Simulation summary

Formula & Space group & Method & Result \\
\hline
BaSr₂MnS₄ & Cmcm & r2SCAN+rVV10 & largest spin magnetic moment in an atom-centered sphere 4.06 Bohr magnetons \\
Mg₁₃Fe & C2/m & r²SCAN & largest spin magnetic moment in an atom-centered sphere 2.80 Bohr magnetons \\
HgFeCl₂ & C2/m & r2SCAN+U+rVV10 & largest spin magnetic moment in an atom-centered sphere 3.61 Bohr magnetons \\
Mn₂Co₄Sn₂C & I4/mmm & r²SCAN & largest spin magnetic moment in an atom-centered sphere 3.12 Bohr magnetons; energy of the lowest competing magnetic order relative to the lowest altermagnetic order -207 meV per magnetic atom \\